monoclinic AgYSr₂Se₄ (P2/m, no. 10) by r2SCAN+rVV10 => energy above the convex hull 77 meV per atom, cohesion energy 4.62 eV per atom, mass density 5.31 g/cm3
monoclinic AcNBr (C2/m, no. 12) by r2SCAN+rVV10 => energy above the convex hull 83 meV per atom, cohesion energy 5.11 eV per atom, mass density 6.97 g/cm3, formation energy with SOC -1.730 eV per atom
Ca4Bi2O (P21/m) by r2SCAN+rVV10 => energy above the convex hull 96 meV per atom, cohesion energy 4.06 eV per atom, mass density 4.92 g/cm3, formation energy with SOC -1.643 eV per atom
orthorhombic LiN₄H₁₂B (Pca2₁, no. 29) by r2SCAN+rVV10 => energy above the convex hull 223 meV per atom, cohesion energy 3.30 eV per atom, mass density 1.03 g/cm3
triclinic CsAs₂S₄ (P1̄, no. 2) by r2SCAN+rVV10 => energy above the convex hull 22 meV per atom, cohesion energy 3.27 eV per atom, mass density 3.69 g/cm3
monoclinic Pd₂CdNa₂O₆ (C2/m, no. 12) by r2SCAN => energy above the convex hull 31 meV per atom, cohesion energy 3.63 eV per atom, mass density 5.64 g/cm3
triclinic IBr₄ (P1, no. 1) by r2SCAN+rVV10 => energy above the convex hull 24 meV per atom, cohesion energy 1.49 eV per atom, mass density 4.18 g/cm3, formation energy with SOC -0.012 eV per atom
orthorhombic InBa₃P₃ (Pnma, no. 62) by r2SCAN+rVV10 => energy above the convex hull 0.0 meV per atom, cohesion energy 4.01 eV per atom, mass density 4.71 g/cm3
triclinic C₁₅H₁₉ClO₃ (P1̄, no. 2) by r2SCAN+rVV10 => energy above the convex hull 155 meV per atom, cohesion energy 4.72 eV per atom, mass density 1.32 g/cm3
monoclinic GaInS₂ (C2/c, no. 15) by r2SCAN+rVV10 => energy above the convex hull 78 meV per atom, cohesion energy 3.62 eV per atom, mass density 4.35 g/cm3
hexagonal AgCuBa₂As₂ (P6̄m2, no. 187) by r2SCAN+rVV10 => energy above the convex hull 22 meV per atom, cohesion energy 3.89 eV per atom, mass density 6.31 g/cm3
tetragonal TiK₄S₄ (P4₂/nmc, no. 137) by r2SCAN+rVV10 => energy above the convex hull 13 meV per atom, cohesion energy 3.88 eV per atom, mass density 2.11 g/cm3
orthorhombic CoYb₂RaO₅ (Immm, no. 71) by r2SCAN+U (remark: One compound that might be among its lowest competing phases, RaYbCo4O7 (structure by analogy, space group P31c, with 26 atoms in its primitive cell), went uncalculated, so the energy above the hull may be too low) => energy above the convex hull 17 meV per atom
ZnFeTi(PO4)3 (R3c) by r2SCAN+U => energy above the convex hull 9 meV per atom, mass density 3.48 g/cm3
C12H11NO2S2 (P-1) by r2SCAN+rVV10 => energy above the convex hull 239 meV per atom, cohesion energy 4.92 eV per atom, mass density 1.60 g/cm3
rhombohedral Sn₃EuI₈ (R3̄m, no. 166) by r2SCAN+rVV10 => energy above the convex hull 5 meV per atom, cohesion energy 2.89 eV per atom, mass density 5.10 g/cm3, formation energy with SOC -0.831 eV per atom
Ag3AsO4 (P-43n) by r2SCAN => energy above the convex hull 9 meV per atom, cohesion energy 3.60 eV per atom, mass density 6.64 g/cm3; vs lab value: density 6.657 g/cm³ (298 K)
monoclinic NiNaF₄ (P2₁/c, no. 14) by r2SCAN+U => energy above the convex hull 14 meV per atom, mass density 3.66 g/cm3
CaSn2S5 (Pmmn) by r2SCAN+rVV10 => energy above the convex hull 125 meV per atom, cohesion energy 3.95 eV per atom, mass density 3.39 g/cm3, formation energy with SOC -0.885 eV per atom
cubic silver(I) hexafluorophosphate (Fm3̄m, no. 225) by r2SCAN => energy above the convex hull 34 meV per atom, cohesion energy 3.86 eV per atom, mass density 3.11 g/cm3
tetragonal silver tetrachloroaluminate (I4̄, no. 82) by r2SCAN+rVV10 => energy above the convex hull 14 meV per atom, cohesion energy 3.48 eV per atom, mass density 2.88 g/cm3
BaAgZnF7 (P21/c) by r2SCAN => energy above the convex hull 22 meV per atom, cohesion energy 3.78 eV per atom, mass density 5.34 g/cm3
Ba4CaCu2O6(CO3) (Amm2) by r2SCAN+U => energy above the convex hull 9 meV per atom, mass density 5.32 g/cm3
monoclinic beryllium polyphosphate (P2₁/c, no. 14) by r2SCAN => energy above the convex hull 0.0 meV per atom, cohesion energy 5.57 eV per atom, mass density 2.65 g/cm3